Within rev-vdW-DF2, Sc8SeS5Te6 (Pm) is found to have a cell volume V of 487.8 Å³, a number of atoms in the cell of 20 and a volume per atom of 24.39 Å³. CrBO3 (R-3c) was studied in r²SCAN+U, where its cell volume V (hexagonal axes) equals 260.4 Å³ and its number of atoms in the cell equals 30.